{"formula": "C11H13N5O4", "sg": "P21", "xc": "r2SCAN+rVV10", "unit-cell volume (66 atoms) [Å³]": 578.8}